Computed values

With HSE06, we obtain for Be₂GeSiAs₄ [I-4] a computed E_gap of 1.25 eV.
With r²SCAN with HSE06 band edges, we obtain for crystalline Mo3YC4 on amorphous ZrO2 (remark: a learned potential made the glass; doubtful) a p-SBH of 4.132 eV.
Calculations on PtVSe₄ [Cm] with r²SCAN+rVV10 yield an in-plane hole effective mass of 1.5 m_0, a hole DOS effective mass of 1.2 m_0, an effective DOS Nv (T = 300 K) of 3.3e+19 cm⁻³, a ΔE to next VB (same spin) of 0.29 eV and an energy separation between the spin-up and spin-down valence-band maxima of 0.12 eV.
With r²SCAN with HSE06 band edges, we obtain for an interstitial Li atom (Liᵢ) in Mg₂C [Fm-3m] (in the growth that favours it most) a defect formation energy of the +1 charge state for EF at the valence band edge of 0.42 eV and a defect formation energy of the 0 charge state for EF at the valence band edge of 1.80 eV.